DFT results

Q: What does r2SCAN give for W3Si4O8S6 (P-62m, hexagonal)?
A: The optical dielectric constant calculated with r2SCAN is 5.71.

Task: estimate the r2SCAN result for HfSiO4 (I41/amd).
Answer: optical dielectric constant calculated with r2SCAN 3.71
As measured, HfSiO4 (phase not stated) has an electronic permittivity of 3.8.